Calculated properties

* C26H30Co2N16O6 [P-1]: r²SCAN+rVV10 electron effective mass 15.00 mₑ